Computed values

PBEsol+DMFT run on Co₅SbTe₂ (I4/mmm, No. 139) finished: long-time d-shell moment in the paramagnet (maximum over sites) = 0.843 μ_B, maximum equal-time d-shell moment = 1.538 μ_B, quasiparticle mass enhancement = 2.150
PBEsol+DMFT run on Ag₆Au₂Mn (C2/m, No. 12) finished: long-time d-shell moment in the paramagnet (maximum over sites) = 3.841 μ_B, maximum equal-time d-shell moment = 3.917 μ_B
PBEsol+DMFT run on CdNiC2O6 (R-3), -2% biaxial strain in the (0001) plane finished: long-time d-shell moment in the paramagnet (maximum over sites) = 1.869 μ_B, maximum equal-time d-shell moment = 1.903 μ_B
PBEsol+DMFT run on Ru₂SiW (P4/mmm, No. 123) finished: long-time d-shell moment in the paramagnet (maximum over sites) = 0.055 μ_B, maximum equal-time d-shell moment = 1.452 μ_B, quasiparticle mass enhancement = 1.074
PBEsol+DMFT run on Co₃Fe₂(0001) surface (R3̄m, No. 166), 4.0 Å film finished: long-time d-shell moment in the paramagnet (maximum over sites) = 2.390 μ_B, maximum equal-time d-shell moment = 2.664 μ_B
PBEsol+DMFT run on Fe₄ScTa (F4̄3m, No. 216) finished: long-time d-shell moment in the paramagnet (maximum over sites) = 0.880 μ_B, maximum equal-time d-shell moment = 2.009 μ_B
PBEsol+DMFT run on CoIn₂Sc₃ (P4/mmm, No. 123) finished: long-time d-shell moment in the paramagnet (maximum over sites) = 0.524 μ_B, maximum equal-time d-shell moment = 1.495 μ_B, quasiparticle mass enhancement = 1.330
PBEsol+DMFT run on C₂Ti₃V (P6₃/mmc, No. 194), point defect W_{V}, 1 in 8 finished: long-time d-shell moment in the paramagnet (maximum over sites) = 1.322 μ_B, maximum equal-time d-shell moment = 2.444 μ_B
PBEsol+DMFT run on Ti2NbMoSe8 (Cm), +1.5% biaxial strain in the (100) plane, other dimensions held finished: long-time d-shell moment in the paramagnet (maximum over sites) = 0.466 μ_B, maximum equal-time d-shell moment = 1.853 μ_B, quasiparticle mass enhancement = 1.269
PBEsol+DMFT run on Ni₃Se (Cmcm, No. 63), on the lattice of Pd3Se finished: long-time d-shell moment in the paramagnet (maximum over sites) = 0.732 μ_B, maximum equal-time d-shell moment = 1.038 μ_B, quasiparticle mass enhancement = 4.644
PBEsol+DMFT run on Co₄FeIn₅ (P4/mmm, No. 123) finished: long-time d-shell moment in the paramagnet (maximum over sites) = 1.796 μ_B, maximum equal-time d-shell moment = 2.272 μ_B, quasiparticle mass enhancement = 2.829
PBEsol+DMFT run on AlLaNi (P4/nmm, No. 129) finished: long-time d-shell moment in the paramagnet (maximum over sites) = 0.044 μ_B, maximum equal-time d-shell moment = 0.985 μ_B, quasiparticle mass enhancement = 1.080
PBEsol+DMFT run on B27-titanium monoboride, +4.5% uniaxial strain along [100] finished: long-time d-shell moment in the paramagnet (maximum over sites) = 0.101 μ_B, maximum equal-time d-shell moment = 1.575 μ_B, quasiparticle mass enhancement = 1.151
PBEsol+DMFT run on CoGe2 (Cmce), +5.4% shear strain between [001] and [100] finished: long-time d-shell moment in the paramagnet (maximum over sites) = 0.080 μ_B, maximum equal-time d-shell moment = 1.351 μ_B, quasiparticle mass enhancement = 1.231
PBEsol+DMFT run on FeGeNi₆ (P4/mmm, No. 123), -0.8% uniaxial strain along [001] finished: long-time d-shell moment in the paramagnet (maximum over sites) = 2.567 μ_B, maximum equal-time d-shell moment = 2.782 μ_B
PBEsol+DMFT run on Nb₂Sb₃Si (P4̄m2, No. 115) finished: long-time d-shell moment in the paramagnet (maximum over sites) = 0.055 μ_B, maximum equal-time d-shell moment = 1.734 μ_B, quasiparticle mass enhancement = 1.068